Simulation summary

Within r2SCAN, a small electron polaron in Ga2CaP2 (P63/mmc) (remark: no self-trapped carrier was found) is found to have a polaron binding energy of 0.00 eV.